Calculated properties

When Sc2PdCu (No. 225) is calculated with r2SCAN+rVV10, the unit cell volume is 276.5 Å³, the number of formula units Z is 4 and the volume per atom is 17.28 Å³. When Al2PAs (Pm) is calculated with GFN1-xTB (tight binding), the unit cell volume is 257.5 Å³, the number of formula units Z is 3 and the volume per atom is 21.46 Å³. We ran DFT-r2SCAN on V3PdAu (No. 42) and found that its unit cell volume (Z = 4) is 287.0 Å³. When Cu2Al2Te3Se (No. 5) is calculated with r2SCAN+rVV10, the unit cell volume is 408.5 Å³, the number of formula units Z is 2 and the volume per atom is 25.53 Å³. We ran PET-OMat (a learned potential that was trained on PBE), at its own relaxed structure and not DFT's on pyrite-type osmium disulfide and found that its unit cell volume is 181.8 Å³ and its number of formula units Z is 4. We ran PET-OMAD-S (machine-learned potential) on Cu6AlPb (No. 25) and found that its unit cell volume (8 atoms) is 107.2 Å³. When Sr2HfZrO6 (No. 160) is calculated with DFT-PBEsol, the unit cell volume (hexagonal axes) is 420.1 Å³ and the number of formula units Z is 3. When In3AlBi4 (No. 160) is calculated with optB88-vdW, the unit cell volume (hexagonal axes) is 938.1 Å³ and the number of formula units Z is 3. When VWC2 (No. 194) is calculated with DFT-r2SCAN, the unit cell volume is 156.0 Å³ and the number of formula units Z is 4. We ran DFT-PBEsol on Y2S2Se (No. 71) and found that its unit cell volume is 266.9 Å³, its number of atoms in the cell is 10 and its volume per atom is 26.69 Å³. We ran DFT-PBE on 2H-CuInO2 (P63/mmc) and found that its unit cell volume is 115.9 Å³, its number of formula units Z is 2 and its volume per atom is 14.49 Å³. When PoTeSe4 (No. 10) is calculated with r2SCAN+D4, the unit cell volume (12 atoms) is 344.9 Å³. When NaFeSe2 (No. 15) is calculated with r2SCAN+rVV10, the unit cell volume is 380.5 Å³ and the number of atoms in the cell is 16. We ran PET-OMat-S (machine-learned potential) on TaTiPt2 (No. 123) and found that its unit cell volume is 66.06 Å³, its number of atoms in the cell is 4 and its volume per atom is 16.52 Å³. We ran DFT-r2SCAN on TiW2NbO8 (No. 65) and found that its unit cell volume (24 atoms) is 266.9 Å³. We ran PET-OMat-S (machine-learned potential) on HP-clinoenstatite magnesium metasilicate and found that its unit cell volume (Z = 8) is 420.3 Å³.